| crystal | space group | method | result |
|---|---|---|---|
| ZnBeTe2 | Pna21 | the study of doping limits (r²SCAN, against HSE06's band edges) | p-type doping limit above the VBM -0.77 eV; EC − EF at the n-type doping limit 0.97 eV |
| F11OV3 | P1, #1 | r²SCAN+U+rVV10 | electric field gradient Vzz at O -4.26 ×10²¹ V/m²; EFG asymmetry (O) 0.11; magnitude of e²qQ/h at the O site 2.63 MHz; O NQR frequency ν_NQR (highest line) 0.788 MHz |
| ZrMoO5 | P-1 | PET-MAD, harmonic, on a structure that the potential relaxed and DFT didn't | lowest zone-center optical phonon frequency (MLIP, imaginary shown as negative) 25 cm⁻¹; ω_max(Γ) (MLIP, no LO-TO splitting) 981 cm⁻¹; MLIP-predicted frequency of the softest cell-doubling mode (negative for an unstable mode) 13 cm⁻¹; wavenumber of the largest imaginary mode from a machine-learned force field (written as negative, 0 if absent) 0 cm⁻¹; upper limit of the phonon spectrum predicted by an ML potential 990 cm⁻¹; average phonon frequency from a machine-learning interatomic potential 379 cm⁻¹ |
| Rb2Ge2O3 | I213 | r2SCAN | cell volume per atom 20 Å³/atom |